Computed values

crystal	symmetry	case	theory	remark	result
Ba₂La₃Si₃O₁₂F	No. 176	p-type carriers	r2SCAN + spin-orbit coupling	The holes are so heavy that they may hop rather than move in bands, which the calculation assumes	Seebeck coefficient at 300 K and a carrier concentration of 1e+18 cm⁻³ 658 uV/K; Seebeck coefficient at 300 K and a carrier concentration of 1e+19 cm⁻³ 460 uV/K; Seebeck coefficient at 300 K and a carrier concentration of 1e+20 cm⁻³ 264 uV/K; Seebeck coefficient at 300 K and a carrier concentration of 1e+21 cm⁻³ 92 uV/K
Zn3WN4	Pmn21	Al on Zn's site, site 4b at 0.25 0.33 0.5	r2SCAN with HSE06 band edges	further charges may be stable	transition level ε(+/0) measured from the VBM 3.31 eV; donor ionization energy (+/0) 0.54 eV
intermetallic Pt₇Cu	No. 225	Sc_Cu defect, 1/4 substitution	DFT-PBEsol	doubtful	average DOS within approximately ±0.4 eV of the Fermi level 1.073 states/eV per atom
intermetallic ScPd₂Al	No. 194	-	DFT-r2SCAN	-	CIELAB lightness L* 68; CIELAB red-green coordinate a* 11; CIE b* -8; CIELAB chroma C* 13
ordered Y₂Te₀.₅Se₂.₅	No. 12	for T = 300 K	r2SCAN+rVV10	-	median phonon group velocity (heat-carrying modes, minimum-κ direction) 1.1 km/s; median lifetime of heat-carrying phonons along the direction of lowest thermal conductivity 11 ps
La4TeSeS2	P2/m	-	r2SCAN+rVV10	-	computed energy band gap 0.00 eV
intermetallic Pr₃Au₃Bi₄	No. 220	-	r2SCAN+rVV10	-	average QTAIM charge of Pr 1.61 e; average QTAIM charge of Au -1.09 e; average QTAIM charge of Bi -0.39 e
La₀.₅₅Al₀.₄Ta₀.₀₅O₁.₅₅ glass	-	-	r2SCAN+rVV10	a learned potential made the glass	density 5.37 g/cm3
intermetallic Ta₂Pd₄Pt	No. 12	-	DFT-r2SCAN	-	density of states at the Fermi energy 0.49 per eV per atom
cesium bismuth bromide Cs₃Bi₂Br₉	No. 164	(101̄0) face, half a plane of CsBr termination above 2 Br	r2SCAN+rVV10	-	mean tensile surface stress (τ_11 + τ_22)/2 0.0 N/m
Mg2Rh2Ga3	C2/m	-	DFT-r2SCAN	-	zz component of the Mg electric-field-gradient tensor in its principal axis system -1.88 ×10²¹ V/m²; Mg quadrupolar asymmetry parameter η_Q 0.17; size of the Mg NMR quadrupolar coupling C_Q 9.02 MHz; highest Mg NQR frequency 2.69 MHz; zz component of the Rh electric-field-gradient tensor in its principal axis system -8.94 ×10²¹ V/m²; Rh quadrupolar asymmetry parameter η_Q 0.37
barium niobium vanadium oxide BaNbV₂O₈	No. 164	-	r2SCAN+U	-	average QTAIM charge of Ba 1.69 e; average QTAIM charge of Nb 2.81 e; average QTAIM charge of V 2.24 e; average QTAIM charge of O -1.12 e
strontium manganese oxide SrMn₄O₈	No. 12	-	r2SCAN+U	-	elastic shear modulus 45.8 GPa; elastic modulus 116 GPa; Poisson coefficient 0.27; density 3.99 g/cm3; bulk modulus 76.9 GPa; Ranganathan–Ostoja-Starzewski anisotropy index 3.2
M'-EuTaO₄	-	for T = 600 K	DFT-r2SCAN	-	wavenumber below which vibrational modes carry 50% of the heat current 65 cm⁻¹; wavenumber below which vibrational modes carry 90% of the heat current 345 cm⁻¹
(010)-oriented C₂H₁₀AlB₅N₂O₁₀ surface	No. 7	H (out of OH) termination above O (out of OH) and H, from the bulk band edges	r2SCAN+rVV10	-	surface ionisation energy 7.54 eV
ordered AgGaTe₀.₅Se₁.₅	No. 5	-	r2SCAN + spin-orbit coupling	The undoped crystal's own electrons and holes change the coefficient by 10 μV/K or more up to 10¹⁸ per cm³ at 900 K, and the second set's often at heavier doping and lower temperature too. Those values hang on the gap, and on giving electrons and holes the same relaxation time. r2SCAN usually makes a gap too narrow. HSE06 gives these bands a gap of 1.29 eV	intrinsic conductivity per unit relaxation time (σ/τ) along the best-conducting principal axis at T = 600 K 0.0017 ×10¹⁸ per Ω m s; intrinsic conductivity per unit relaxation time (σ/τ) along the best-conducting principal axis at T = 900 K 0.043 ×10¹⁸ per Ω m s; σ/τ (no doping, second principal direction, T = 600 K) 0.0015 ×10¹⁸ per Ω m s; σ/τ (no doping, second principal direction, T = 900 K) 0.040 ×10¹⁸ per Ω m s; σ/τ (no doping, third principal direction, T = 600 K) 0.0014 ×10¹⁸ per Ω m s; σ/τ (no doping, third principal direction, T = 900 K) 0.037 ×10¹⁸ per Ω m s
TmFeO3	P63cm	-	DFT-r2SCAN	-	average spin moment per Fe atom including induced moments 4.74 μ_B
tungsten molybdenum selenide WMo₂Se₆	No. 156	-	r2SCAN+rVV10	-	mean W Bader volume 14.2 Å^3; mean Mo Bader volume 13.8 Å^3; mean Se Bader volume 24.9 Å^3
intermetallic Zr₃Zn₂	No. 12	-	DFT-r2SCAN	-	4d-projected electron count per Zr site in the occupied bands 3.4; centre of gravity of the occupied Zr 4d states with respect to the Fermi energy -1.55 eV; 3d-projected electron count per Zn site in the occupied bands 9.9; centre of gravity of the occupied Zn 3d states with respect to the Fermi energy -7.25 eV
magnesium cadmium telluride MgCd₂Te₃	No. 8	ordered Cm structure	vdW-DF-C09	doubtful: it includes the strain energy of another functional's geometry	enthalpy of formation -0.47 eV/atom
ordered Ga₀.₅Al₀.₅As₀.₅Sb₀.₅	No. 160	-3% (0001) biaxial strain, out-of-plane dimension fixed	N12-SX	-	computed energy band gap 0.46 eV
C₂H₃CdCl₂N₃S	No. 14	-	r2SCAN+rVV10	-	average QTAIM charge of Cd 1.24 e; average QTAIM charge of C 0.75 e; average QTAIM charge of N -0.97 e; average QTAIM charge of H 0.37 e; average QTAIM charge of S 0.42 e; average QTAIM charge of Cl -0.68 e
(001)-oriented Ag₃SeF₈ surface	No. 21	Ag termination above 2 F	DFT-r2SCAN	-	work function 6.38 eV
CaNi5Ga2	Immm	-	DFT-r2SCAN	-	mean Ca Bader volume 12.8 Å^3; mean Ni Bader volume 14.1 Å^3; mean Ga Bader volume 14.4 Å^3